Computed values

r2SCAN meta-GGA run on Pt₂FeNi₂Si₂ in No. 12 finished: electronic DOS in a window of about ±0.4 eV centered on the Fermi energy = 0.520 states/eV per atom, degree of spin polarisation around EF = -27.02 %, isotropic shear modulus μ (Hill approximation) = 62.87 GPa, Hill-averaged Young's modulus = 171.1 GPa, max. atomic spin moment ms = 2.807 Bohr magnetons, energy of mixing ΔE_mix (reference states: Pt₂Ni₃Si₂ and Pt₂Fe₃Si₂, both in space group C2/m) = 23.14 meV/atom
r2SCAN with HSE06 band edges run on Pb2ZrTiO6 in P4mm, interstitial H finished: emission FWHM at room temperature for hole capture in charge state 0 = 0.63 eV
r2SCAN with HSE06 band edges run on BaCu₂Se₂ in No. 62, copper antisite on the barium site, at the chemical potential limit most favorable to the defect finished: formation energy (charge 0, Fermi level at VBM) = 1.09 eV, formation energy (charge -1, Fermi level at VBM) = 1.11 eV, formation energy (charge -3, Fermi level at VBM) = 3.82 eV
r2SCAN+rVV10 run on LaRhBi2 in P4/nmm finished: volume = 26.5 Å^3/atom
HSE06 hybrid DFT run on HfSiO4 in I41/amd, B on Si's site next to a vacancy of O finished: M_tot (q = +2) = 1 Bohr magnetons, M_tot (q = +1) = 0 Bohr magnetons, M_tot (q = 0) = 1 Bohr magnetons
r2SCAN meta-GGA run on KGaS2 in C2/c finished: nearest-neighbour bond length d(Ga–S) = 2.27 Å, nearest-neighbour bond length d(K–S) = 3.19 Å
MACE-MPA-0 (machine-learned potential) run on VMnZn in I4mm finished: bulk elastic modulus = 129 GPa
r2SCAN meta-GGA run on ScVFe₂ in No. 123 finished: partial DOS of Sc 3d states at EF per eV and Sc atom = 0.46, partial DOS of V 3d states at EF per eV and V atom = 0.49, partial DOS of Fe 3d states at EF per eV and Fe atom = 0.87
HSE06 with spin–orbit coupling run on WO(P2O7) in C2/m, holes (remark: The holes are so heavy that they may hop rather than move in bands, which the calculation assumes) finished: maximum PF/τ at room temperature = 7.1 ×10¹⁰ W/(m K² s), maximum PF/τ at 600 K = 7.5 ×10¹⁰ W/(m K² s), maximum PF/τ at 900 K = 6.9 ×10¹⁰ W/(m K² s)
r2SCAN with spin–orbit coupling run on BaSe₃ in No. 113 (remark: The undoped crystal's own electrons and holes change the coefficient by 10 μV/K or more up to 10¹⁸ per cm³ at 900 K, and the second set's often at heavier doping and lower temperature too. Those values hang on the gap, and on giving electrons and holes the same relaxation time. r2SCAN usually makes a gap too narrow. HSE06 gives these bands a gap of 1.85 eV) finished: thermoelectric power of the undoped crystal parallel to the a axis at 900 K = -369 uV/K, Seebeck coefficient along c at zero doping and T = 900 K = -522 uV/K
r2SCAN meta-GGA run on FeB in No. 63 finished: elastic constant C44 = 184 GPa, elastic constant C55 = 209 GPa, elastic constant C66 = 197 GPa
r2SCAN+rVV10 run on Ba2LaInS5 in Cmc21 finished: enthalpy of formation = -2.05 eV/atom